{"compound": "RbLuCdF6", "space_group": "P-3, no. 147", "method": "r²SCAN", "total magnetic moment [μB/formula unit]": 0.00}
{"compound": "PrAlO3", "space_group": "R-3c", "method": "r²SCAN", "remark": "other calculations of this phase find no net moment", "magnetic moment per formula unit [μB]": 2.0}
{"compound": "Cs2NbBr6", "space_group": "I4/mmm, no. 139", "method": "r2SCAN+rVV10", "magnetic moment per formula unit [μB]": 0.00}
{"compound": "V4GaC3", "space_group": "P63/mmc, no. 194", "method": "GGA-PBEsol", "magnetic moment [μB per formula unit]": 0.00}
{"compound": "HgFeV3O10", "space_group": "C2/m, no. 12", "method": "PBE+U", "remark": "another spin order may be lower", "total magnetic moment per formula unit [μB]": 4.00}
{"compound": "MgVO3", "space_group": "Cmcm, no. 63", "method": "r2SCAN+SOC", "remark": "other calculations of this phase find no net moment", "total spin moment [μB/formula unit]": 1.0}
{"compound": "LiYUS4", "space_group": "Imma, no. 74", "method": "r2SCAN+rVV10", "magnetic moment per formula unit [μB]": 2.00}
{"compound": "β-ZrSi", "method": "r²SCAN", "magnetic moment [μB/formula unit]": 0.00}
{"compound": "La32RuBi15Sb16", "space_group": "Pm-3m, no. 221", "method": "r2SCAN+rVV10", "magnetic moment per formula unit [μB]": 0.00}
{"compound": "MnReNi4In2", "space_group": "P4/mmm, no. 123", "method": "r²SCAN", "remark": "another spin order may be lower", "net moment [μB/formula unit]": 5.40}
{"compound": "Mn2RuSn3", "space_group": "Cmmm, no. 65", "method": "r²SCAN", "net magnetic moment [μB/formula unit]": 0.00}
{"compound": "CaPtCu4", "space_group": "Cmmm", "method": "r²SCAN", "net magnetic moment [μB per formula unit]": 0.00}